First-principles data

- Zn₂OS (I4̄2d): r2SCAN unit cell volume (Z = 4) 243.4 Å³
- ScMoSbO6 (P21): r²SCAN+rVV10 cell volume (36 atoms) 405.4 Å³
- W₂CaPbS₆ (P4/mmm): SevenNet-l3i5 (machine-learned potential) volume of the conventional unit cell 216.7 Å³, number of atoms in the cell 10
- barium cyanamide (BaCN₂) (R3̄m): PET-OMat-S (machine-learned potential) unit cell volume (hexagonal axes) 252.8 Å³, number of formula units Z 3
- TcGaO₄ (I4₁md): r2SCAN unit cell volume (Z = 4) 250.3 Å³
- antiferroelectric orthorhombic sodium niobate (Pbcm): vdW-DF-cx unit cell volume 477.6 Å³, number of formula units Z 8
- TaSc₄Mg₃ (P4/mmm): MS-B86bl cell volume (Z = 1) 184.2 Å³
- SnHg3Se2Te2 (Fmm2): MACE-MPA-0 (machine-learned potential) conventional cell volume (Z = 4) 898.5 Å³
- Fe2AsO5 (Imma): PBEsol unit cell volume 386.0 Å³, number of atoms in the cell 32
- Fe3NiO4 (Pmmm): PBEsol conventional cell volume 75.67 Å³, number of atoms in the cell 8
- arsenic pentachloride (AsCl₅) (P6₃/mmc): r²SCAN+D3(BJ) conventional cell volume (12 atoms) 331.2 Å³
- calcium zinc oxysulfide (CaZnOS) (P3m1): HSE06 unit cell volume (Z = 1) 69.71 Å³, volume per atom 17.43 Å³
- LuIn3O6 (Ia-3): r2SCAN volume of the conventional unit cell (Z = 8) 1070 Å³
- CoCuB₂O₅ (P2₁/c): r²SCAN+U unit cell volume 355.7 Å³, number of formula units Z 4
- rock-salt thorium mononitride (Fm3̄m): r²SCAN+rVV10 unit cell volume (8 atoms) 137.0 Å³, volume per atom 17.13 Å³
- FeLa (Cmcm): MACE-MPA-0 (machine-learned potential) unit-cell volume (8 atoms) 192.4 Å³, volume per atom 24.05 Å³